Compound & Symmetry & Case & Theory & Remark & Result & experiment \\
\hline
Ba2HfO4 & I4/mmm, No. 139 & Al(Hf) & r2SCAN with HSE06 band edges & further charges may be stable & unpaired-spin count for q = 0 1; unpaired-spin count for q = -1 0.00 & - \\
Dy(IO3)3 (dysprosium(III) iodate) & P2_1/c, No. 14 & - & r²SCAN & 4f levels left out & energy above the hull (EAH) 0.0 meV per atom; mass density 5.78 g/cm^3; formation energy per atom including spin-orbit coupling -1.056 eV per atom & Dy(IO3)3 (phase not stated): density = 5.86 g/cm³ (calculated X-ray density), formation enthalpy = -329 kcal/mol (298 K) \\
alpha-tin(II) oxide & - & single indium impurity atom & r2SCAN+rVV10 & it replaces Sn & solution energy at the solubility limit 0.45 eV; volume change -5.9 Å³ per solute atom & - \\
LaYGeCl2 & P3m1, No. 156 & - & r2SCAN+rVV10 shifted to the HSE06 gap & - & calculated blueshift of the absorption onset from the bandgap 0.35 eV; optical absorption edge at 10 μm⁻¹ (direct transitions only) 1.07 eV; α_dir(589 nm) 27 per μm; theoretical maximum power conversion efficiency of a 0.5 μm thick solar cell from direct absorption 15.4 % & - \\
cubic BaNbO3 & - & (Ba_Nb + Nb_Ba) defect complex, charge: 0 & r²SCAN & ends as another defect, in which an exchanged atom lies far from the site that it was given & energy cost of swapping two nearby atoms 8.05 eV & - \\
Sc2GeS4 & Pnma, No. 62 & holes & HSE06+SOC & - & 300 K Seebeck coefficient when doped to 1e+18 carriers per cubic centimeter 426 uV/K; 300 K Seebeck coefficient when doped to 1e+19 carriers per cubic centimeter 236 uV/K; 300 K Seebeck coefficient when doped to 1e+20 carriers per cubic centimeter 88 uV/K & - \\
C9H7NS2 & P21/c & - & r2SCAN+rVV10 & - & hole effective mass along the b axis 15 m_e; effective hole mass along a direction tilted 30° from the normal to the b–c plane 19 m_e; effective hole mass 11° away from the [10−1] direction 28 m_e & - \\
AgScTe2 & R-3m & - & r2SCAN+SOC & - & magnitude of the valence-band spin splitting 0.00 meV; spin-splitting parameter α of the valence band 0.00 eV Å; conduction-electron spin splitting 0.00 meV; spin-splitting parameter α of the conduction band 0.00 eV Å & - \\
Ca2Co2CuO5 & Amm2, No. 38 & under biaxial strain of -1% in the (001) plane & r²SCAN & - & d_max from Cu to its first coordination shell 1.950 angstrom; relative change in the (001) interplanar spacing 0.732 % & - \\
amorphous Fe72Nb11Si9B8 & - & - & r²SCAN & a learned potential made the glass; this method failed its lab check & κL(300 K) 0.82 W/(m K) & - \\
C6H5O3N & P2_1/m, No. 11 & - & r2SCAN+rVV10 & - & energy above the hull (EAH) 335 meV per atom; energy of cohesion 5.06 eV per atom; mass density 1.63 g/cm^3 & - \\
GaP1−xNx (x = 0.067) & P6_3mc, No. 186 & random-alloy phase & HSE & - & calculated SOC-corrected band gap 1.78 eV & - \\
NaMg2AlS4 & I-42m, No. 121 & under biaxial strain of +2.4% in the (100) plane & r²SCAN & - & minimum optical phonon frequency ω_min at the Γ point (imaginary modes negative) 114.8 cm⁻¹; ε∞ (isotropic average) 3.717; long-wavelength index of refraction (isotropic average) 1.928 & - \\
InSe3 & P1, No. 1 & two-dimensional crystal, N = 2 layers & PET-OMat-S+D3(BJ) (machine-learned potential) & - & energy of cleavage 0.35 J/m^2 & - \\
Ba2AuS3 & Immm, No. 71 & - & r2SCAN+rVV10 & - & Ba 5d partial density of states at the Fermi level per eV per Ba atom 0.014; Au 5d partial density of states at the Fermi level per eV per Au atom 0.11; S 3p partial density of states at the Fermi level per eV per S atom 0.083 & - \\
CaMgTe2 & R-3m, No. 166 & - & r2SCAN+rVV10 and r2SCAN & - & Frohlich constant for electrons 1.20; conduction-band polaron binding energy 37 meV; conduction-band polaron mass 0.48 m_e; hole polaron coupling constant (Froehlich alpha) 1.29; stabilisation energy of the hole polaron 39 meV; m* (hole polaron) 0.58 m_e & - \\
NiCuF6 & R-3, No. 148 & (11-20)-oriented surface, slab thickness = 7.3 Å & vdW-DF-cx & doubtful & net spin moment 0.20 μB/atom & - \\
GaGeO3 & P-31m, No. 162 & (10-10)-oriented surface, terminated by GaO2 over Ge2O2 & r²SCAN & - & Ga surface-atom displacement along the outward normal, referenced to the slab center -0.20 angstrom; O surface-atom displacement along the outward normal, referenced to the slab center 0.06 angstrom & - \\
ordered Sn0.4Ge0.2Si0.4 & P-1, No. 2 & In(Ge), 1-in-6 replacement & GGA-PBEsol & - & substitution energy 0.36 eV & - \\
6H-SiC(000-1)–Ti2Pd interface & - & - & r²SCAN & - & energy per unit interface area 1.23 J/m^2 & - \\
TaSi7C8 & Cm & neutral Si-on-C antisite (site 2 of 8), 32-atom cell & HSEsol & - & density of states within about 0.4 eV of the Fermi energy 0.060 states/eV per atom & - \\
LuPb & Cmcm, No. 63 & - & r²SCAN & without LO-TO splitting & maximum zone-center phonon frequency (no LO-TO splitting) 125 cm⁻¹ & - \\
La3Pd4Au2 & C2/m, No. 12 & - & r²SCAN & - & Fermi-level DOS including spin-orbit effects 0.48 per eV per atom & - \\
Cs2LaScCd2S6 & C2/m, No. 12 & SL with (m, n) = (1, 1) & SOGGA & - & V/N 27.4 Å3/atom & - \\